r2SCAN+rVV10 predicts that hexagonal GaSe (P-6m2) (at 300 K) has a frequency at 50% cumulative lattice thermal conductivity for 100 nm grains of 65 cm-1 and a frequency at 90% cumulative lattice thermal conductivity for 100 nm grains of 110 cm-1.
DFT (PBEsol) gives Sc2InO (R-3m) (at 3 GPa) a volume of 16.0 Å3/atom.